TiCoCu [Cmcm] by r2SCAN meta-GGA → ħω_p 3.04 eV, root-mean-square Fermi velocity 4.08 ×10⁵ m/s, product of resistivity and mean free path 22.8 ×10⁻¹⁶ Ω m², smallest principal plasma frequency 1.54 eV, ωp,max 3.63 eV, ρλ product along the best axis 16.8 ×10⁻¹⁶ Ω m²
tetragonal lutetium palladium silicide (LuPd2Si2) [I4/mmm], neutral V_Si, periodic cell with 25 atoms by OFR2 → mean density of states in a window of roughly ±0.4 eV centred on EF 0.497 states/eV per atom
Ca2SiSe4 [Pnma], Se on Si's site by r²SCAN+rVV10 with HSE06 band edges (remark: further charges may be stable) → FWHM at room temperature of the luminescence from hole capture by a centre of charge -1 0.52 eV
MgNiPdF6 [P42nm] by r²SCAN+U → phonon free energy at 50 K 52 meV atom⁻¹, phonon free energy at 100 K 51 meV atom⁻¹, phonon free energy at 200 K 40 meV atom⁻¹, phonon free energy at 298 K 21 meV atom⁻¹, phonon free energy at 600 K -77 meV atom⁻¹, phonon free energy at 1000 K -264 meV atom⁻¹
TaVN2 [P-6] by PET-OMat-S (machine-learned potential) → V/N 11 Å³ per atom
KGaCl4 [Pnna] by r²SCAN+rVV10 shifted to the HSE06 gap → long-wavelength refractive index 1.65, high-frequency dielectric constant ε∞ 2.73, n(589 nm) 1.67, optical anisotropy Δn in the long-wavelength limit 0.008, birefringence (λ = 589 nm) 0.009, reciprocal dispersive power 47
trigonal ordered Ge0.125Si0.875O2 [P3_121] by r2SCAN meta-GGA → elastic compliance sum S11 + S12 at 0 K 11.0 1/TPa, elastic compliance S13 at 0 K -1.66 1/TPa, elastic compliance S33 at 0 K 9.88 1/TPa
tetragonal ordered Al2CSe0.5S0.5 [I-4] by a model fitted to full electron-phonon transport (PBEsol, on bands fitted to HSE06's, with spin-orbit coupling) (remark: not converged) → maximum p-type power factor (direction-averaged, from a model fitted to full matrix elements) 20 μW/(cm K²)
Ba5Fe4S11 [Pmn21] by r²SCAN+rVV10 → bulk-to-shear modulus ratio 2.62, vl 3.92 km s⁻¹, speed of sound (transverse waves) 1.97 km s⁻¹, average acoustic velocity 2.21 km s⁻¹, Debye temperature 223 K, κph,min 0.50 W/(m·K)
monoclinic barium zinc phosphide (BaZnP) [C2/m] by PBEsol+D3 (remark: doubtful: it includes the strain energy of another functional's geometry) → E_form -0.7 eV per atom
trigonal sodium barium platinum hydride (Na2BaPtH8) [P-3m1] by r2SCAN meta-GGA → energy separation ΔE to the next valence band 2.15 eV
La4MgGa2 [R-3m] by r2SCAN meta-GGA → La 5d electron count per atom (filled states) 2.3, normalized first moment of the occupied La 5d projected density of states about EF -1.33 eV, La 4f electron count per atom (filled states) 0.1, normalized first moment of the occupied La 4f projected density of states about EF -0.89 eV, Ga 4s electron count per atom (filled states) 1.2, normalized first moment of the occupied Ga 4s projected density of states about EF -5.84 eV
rhombohedral niobium chromium carbide (NbCr2C2) [R-3m], double counting: fixed, bands: pbesol, kelvin: 600 by PBEsol+DMFT at 600 K with a fixed double counting, paramagnetic → gap in the paramagnetic DMFT spectral function 0.0 eV, DMFT mass enhancement 1/Z 2.25, DMFT-calculated electronic heat capacity coefficient per f.u. 29.8 mJ/(mol K²), largest long-time local moment (z component, paramagnetic DMFT) 1.11 μB, maximum DMFT instantaneous local moment √⟨m_z²⟩ 2.28 μB
triclinic AsHS4Tl2 [P1] by r²SCAN+rVV10 → mean Bader effective charge QB of Tl 0.63 e, mean Bader effective charge QB of As 1.14 e, mean Bader effective charge QB of H 0.07 e, mean Bader effective charge QB of S -0.62 e
Sc2CuAl3 [P3m1] by r²SCAN+D3(BJ)-ATM → computed bandgap energy 0.0 eV
rhombohedral AsBaH [R3m] by PET-MAD-S 1.6 (machine-learned potential) → E_form -0.9 eV per atom
tetragonal Hf-Ir-Pd compound HfIrPd2 [P4/mmm] by r2SCAN meta-GGA → K0 226 GPa
monoclinic yttrium scandium oxide (Y7ScO12) [C2/c], yttrium 3d5/2 core state by HSE06 hybrid DFT → core-level binding energy referenced to the VBM 152.79 eV
tetragonal Ta-Mn-Ni compound TaMn2Ni9 [P4/mmm] by r2SCAN meta-GGA → magnetization M 0.9 μB/atom
hexagonal AsPt2Te [P-6m2] by r2SCAN meta-GGA → Pt 5d electron count per atom (filled states) 8.9, normalized first moment of the occupied Pt 5d projected density of states about EF -3.65 eV, As 4s electron count per atom (filled states) 1.8, normalized first moment of the occupied As 4s projected density of states about EF -11.21 eV, As 4p electron count per atom (filled states) 3.3, normalized first moment of the occupied As 4p projected density of states about EF -4.24 eV
tetragonal Fe-Ni-Cu compound FeNi2Cu [P4/mmm] by r2SCAN meta-GGA → max. atomic moment 3.19 μB, saturation magnetisation μ_0M_s 1.19 T, magnitude of the spin polarization at the Fermi level 54 %, energy by which FM order is favored over the best competing order 44 meV per magnetic atom
hexagonal hafnium nitride (HfN) [P6_3/mmc] by r2SCAN meta-GGA → crystal density 13.79 g/cm^3, crystal binding energy relative to isolated atoms 7.50 eV per atom, electronic density of states at the Fermi level N(EF) 0.22 per eV per atom; vs measured: HfN (Fm-3m): cohesive energy 371 kcal/mol; HfN (cubic, Fm-3m): density 13.84 g/cm³ (theoretical)
orthorhombic Ti-Rh compound Ti5Rh [Cmcm] by r2SCAN meta-GGA → shear modulus 44 GPa, modulus of elasticity in tension 119 GPa
Sc5Si3/silicon (110) Schottky junction, with interfacial Te by r²SCAN with HSE06 band edges (remark: this method failed its lab check) → Ec − EF at the interface 0.17 eV, EF − Ev at the interface 0.95 eV